crystal  symmetry  system  method  remark  result  measured
Zr4S3SeTe4  P3m1, No. 156  at the lattice parameters of Sn4S3SeTe4  r2SCAN+rVV10  without LO-TO splitting  highest zone-center phonon frequency 288 cm-1  -
YRhPtAu  Pmmm, No. 47  -  r2SCAN  -  states at Fermi level with spin-orbit coupling 0.63 per eV per atom  -
Pt8Cu2Al  C2/m, No. 12  -  r2SCAN  -  electrons per atom (filled shells, Pt 5d) 9.0; band centre from the Fermi level (filled shells, Pt 5d) -3.47 eV; electrons per atom (filled shells, Cu 3d) 9.7; band centre from the Fermi level (filled shells, Cu 3d) -2.38 eV; electrons per atom (filled shells, Al 3p) 2.2; band centre from the Fermi level (filled shells, Al 3p) -5.05 eV  -
Er4CuS3  Cmmm, No. 65  -  r2SCAN  -  density 8.30 g/cm³; energy above competing phases 37 meV/atom; states at Fermi level 0.57 per eV per atom  -
Mg3Pd3P4  P-43m, No. 215  at the lattice parameters of Mg3Cu3P4  PBEsol  doubtful  density of states within about 0.2 eV of the Fermi level 0.413 states/eV per atom  -
BaInTaO5  C2/c, No. 15  -  r2SCAN  -  quadrupole coupling size (In) 73.1 MHz; highest NQR line (In) 11.9 MHz; field gradient Vzz (Ta) 6.00 ×10²¹ V/m²; field gradient's asymmetry (Ta) 0.36; quadrupole coupling size (Ta) 460 MHz; highest NQR line (Ta) 97.3 MHz  -
Gd2S3-type Y2O3  Pnma  -3% uniaxial strain along [010], other dimensions held  HSE06  -  calculated band gap 4.26 eV  unstrained Y2O3 (Ia-3): band gap = 5.6 eV (approximate)
Fe2Nb2O7 (010)  C2/m, No. 12  8.1 Å thick film  PBEsol  -  surface energy 0.42 J/m2  -
Sc3AlN  Pm-3m, No. 221  -  LDA  -  volume 16.2 Å³/atom  -
MnAu (100)  P4/mmm, No. 123  outermost layer a half layer of Au, subsurface Mn  r2SCAN  -  moment within spheres of topmost atoms (Mn) 4.27 μB  -
HoPd3S4  Pm-3n, No. 223  -  r2SCAN  -  field gradient Vzz (Ho) 0.00 ×10²¹ V/m²; field gradient Vzz (S) -10.1 ×10²¹ V/m²; field gradient's asymmetry (S) 0.00; quadrupole coupling size (S) 16.9 MHz; highest NQR line (S) 8.45 MHz  -
Mg4Pd3Au (11-20)  R-3m, No. 166  9.0 Å thick film  PET-OMAD-S (machine-learned potential)  -  surface energy 1.05 J/m2  -
FeNbO2F4  Pc  -  r2SCAN+U+rVV10  -  largest atomic moment 4.08 μB; magnetisation 0.00 T; lead of parallel spins over the best other order -61 meV per magnetic atom  -
amorphous Al2SiO5  -  Cu on Al's site, mean over sites  HSE06  this method missed its lab check; a learned potential made the glass; HSE06 spreads holes too much in silica; often inside a band  vertical level above valence band (charge -1 to -2) 5.90 eV; vertical level below conduction band (charge -1 to -2) -0.16 eV  -
Fr2PdC2  P-3m1, No. 164  -  r2SCAN shifted to the HSE06 gap  -  refractive index at 589 nm (across c) 2.23; refractive index at 589 nm (along c) 3.15  -
AgAuF4  I4/mcm  -  HSE06  -  calculated band gap 2.67 eV  -
P3Se2S2  C2/m  -  PBEsol  -  volume 20.8 Å³/atom  -
Mn7(HPO4)4(PO4)2  P-1, No. 2  -  r2SCAN+U  -  electrons per atom (filled shells, O 2p) 5.1; band centre from the valence band top (filled shells, O 2p) -4.54 eV  -
Y4Zn2S  C2/m, No. 12  -  r2SCAN  -  shear modulus 35.7 GPa; Young's modulus 90.3 GPa; Poisson ratio 0.27; density 4.97 g/cm³; hydrostatic bulk modulus 64.4 GPa; universal anisotropy index 0.97  -
SrPtSi  P213  -  r2SCAN  -  highest phonon energy 49 meV  -
TiFeRuSi  F-43m, No. 216  P(Si)  r2SCAN with HSE06 band edges  -  transition level above valence band (+1/0) 1.37 eV; transition level below conduction band (+1/0) 0.00 eV  -
TiNi2Si3  R3m, No. 160  -  LDA  -  density of states within about 0.2 eV of the Fermi level 0.291 states/eV per atom  -
TiFePt2 (100)  I4/mmm, No. 139  3.8 Å thick film  PBEsol  doubtful  calculated band gap 0.00 eV  -
Ca5Al2Si2N8  Pbcn  -  r2SCAN  -  electron Frohlich coupling 2.57; electron polaron binding 165 meV; electron polaron mass 2.1 m_e; hole Frohlich coupling 3.29; hole polaron binding 216 meV; mean longitudinal polar phonon 62 meV  -
La2Pd2O5  P42/m, No. 84  p-type conduction  r2SCAN + SOC  The undoped crystal's own electrons and holes change the coefficient by 10 μV/K or more up to 10¹⁸ per cm³ at 900 K, and the second set's often at heavier doping and lower temperature too. Those values hang on the gap, and on giving electrons and holes the same relaxation time. r2SCAN usually makes a gap too narrow. HSE06 gives these bands a gap of 2.84 eV; The holes are so heavy that they may hop rather than move in bands, which the calculation assumes  Seebeck coefficient at 600 K (doping 1e+18 per cm³) 778 μV/K; Seebeck coefficient at 600 K (doping 1e+19 per cm³) 580 μV/K; Seebeck coefficient at 600 K (doping 1e+20 per cm³) 382 μV/K; Seebeck coefficient at 600 K (doping 1e+21 per cm³) 187 μV/K  -
Ni3ZnC  Pm-3m, No. 221  Ga(Zn), 1/8 substitution  TM  doubtful: it includes the strain energy of another functional's geometry  substitution energy -0.44 eV  -
SrRhGa  P4/nmm, No. 129  -  r2SCAN  -  bulk modulus 41 GPa  -
NbV3Te8  Cm, No. 8  -  r2SCAN+rVV10  -  elastic constant (C11) 74.4 GPa; elastic constant (C12) 31.5 GPa; elastic constant (C13) 14.8 GPa; elastic constant (C22) 71.0 GPa; elastic constant (C23) 11.5 GPa; elastic constant (C33) 36.0 GPa  -
Ti3MnIr2  P4/mmm, No. 123  -  r2SCAN  -  field gradient Vzz (Mn) 2.98 ×10²¹ V/m²; field gradient's asymmetry (Mn) 0.00; quadrupole coupling size (Mn) 23.8 MHz; highest NQR line (Mn) 7.13 MHz  -
WSb3(PO4)6  R3, No. 146  -  r2SCAN+U  -  net magnetic moment 0.03 μB/atom  -
MgAl2SnO6  R3  -  r2SCAN  -  elastic constant (C11) 398 GPa; elastic constant (C12) 150 GPa; elastic constant (C13) 101 GPa; elastic constant (C33) 341 GPa; elastic constant (C44) 108 GPa; elastic constant (C14) 21.0 GPa  -
Ba2Sr2PBr5  Immm, No. 71  -  MACE-MPA-0+D3(BJ) (machine-learned potential)  -  shear modulus (Hill average) 15.06 GPa; Young's modulus (Hill average) 38.63 GPa; highest zone-centre vibration of the computed cell 214.7 cm⁻¹; Poisson's ratio (Hill average) 0.283; longitudinal speed of sound in a polycrystal 3.449 km/s; transverse speed of sound in a polycrystal 1.898 km/s  -